tetragonal intermetallic La2PtAg (No. 123) | r²SCAN | ΔHf -0.71 eV/atom
orthorhombic intermetallic TiCoGa2 (No. 63) | PBEsol | volume 13.9 A^3/atom